Calculated properties

Formula, Space group, System, Functional, Thermopower at 900 K for a doping level of 1e+18 cm⁻³ [μV/K], Thermopower at 900 K for a doping level of 1e+19 cm⁻³ [μV/K], Thermopower at 900 K for a doping level of 1e+20 cm⁻³ [μV/K], Thermopower at 900 K for a doping level of 1e+21 cm⁻³ [μV/K]
K3Sb2(NO3)2F7, C2/m, electrons, r2SCAN+SOC, -739, -541, -341, -130
SrTa4O11, P6_322, holes, r2SCAN+SOC, 811, 613, 416, 226